Simulation summary

formula  symmetry  theory  result
Ag3K3F13  P1  PET-OMat, harmonic (on a structure that the potential relaxed and DFT didn't)  upper edge divided by lower edge of the lowest-frequency gap in the phonon spectrum computed with a machine-learning force field (1 without a gap) 1.11; ZPE (MLIP) 40.4 meV/atom; vibrational contribution to the entropy at T = 298 K (ML potential) 640 J/(mol K); MLIP harmonic CV(298 K) 418 J/(mol K)
Nb4Ti  I4/m  PET-MAD, harmonic (on a structure that the potential relaxed and DFT didn't)  upper edge divided by lower edge of the lowest-frequency gap in the phonon spectrum computed with a machine-learning force field (1 without a gap) 1; ZPE (MLIP) 26.4 meV/atom; vibrational contribution to the entropy at T = 298 K (ML potential) 182.0 J/(mol K); MLIP harmonic CV(298 K) 119.5 J/(mol K)
LiCsBr2  P4/nmm  a learned potential, harmonic, on a structure that the potential relaxed and DFT didn't  upper edge divided by lower edge of the lowest-frequency gap in the phonon spectrum computed with a machine-learning force field (1 without a gap) 1.41; ZPE (MLIP) 22.3 meV/atom; vibrational contribution to the entropy at T = 298 K (ML potential) 183.6 J/(mol K)
InS2H  Pmn2_1  a learned potential, harmonic, on a structure that the potential relaxed and DFT didn't  upper edge divided by lower edge of the lowest-frequency gap in the phonon spectrum computed with a machine-learning force field (1 without a gap) 1.11; ZPE (MLIP) 82.8 meV/atom; vibrational contribution to the entropy at T = 298 K (ML potential) 102.4 J/(mol K)